compound, symmetry, theory, remark, result, experiment
spinel cobalt(II) chromite, -, r2SCAN+U, -, ρ_calc 5.18 g/cc; energy relative to competing phases -81 meV/atom, density 5.14 g/cm³ (298 K)
Mg₂Al₂O₅, "Cm, no. 8", r²SCAN, -, ρ_calc 3.60 g/cc; energy relative to competing phases 43 meV/atom; cohesive energy Ec 5.91 eV atom⁻¹, -
Ba₄₀ZrBi₁₅O₁₆, "I4/mmm, no. 139", r2SCAN+rVV10, -, ρ_calc 6.08 g/cc; energy relative to competing phases 110 meV/atom; cohesive energy Ec 4.32 eV atom⁻¹; electronic density of states at the Fermi level N(EF) 0.00 per eV per atom, -
Zr₀.₄₉Al₀.₄Ta₀.₁₁O₁.₈₅₅ glass, -, r2SCAN+rVV10, a learned potential made the glass, volumetric mass density 5.092 g/cc; modulus of elasticity 142.930 GPa; average cation coordination 5.649; average distance between bonded atoms 2.012 Å; formation energy -3.417 eV atom⁻¹, -
hafnium titanate, "Pbcn, no. 60", r²SCAN, -, ρ_calc 7.02 g/cc; cohesive energy Ec 7.27 eV atom⁻¹, -
CrWO₃, "P2₁/c, no. 14", r2SCAN+U, -, ρ_calc 8.40 g/cc, -
La₀.₆Ta₀.₄O₁.₉ glass, -, r2SCAN+rVV10, a learned potential made the glass, density d 6.99 g/cc, -
Ta₀.₅₈Hf₀.₂₄Nb₀.₁₈O₂.₃₈ glass, -, r2SCAN+rVV10, a learned potential made the glass, volumetric mass density 7.222 g/cc; modulus of elasticity 89.505 GPa; average cation coordination 5.736; average distance between bonded atoms 1.992 Å; formation energy -3.139 eV atom⁻¹, -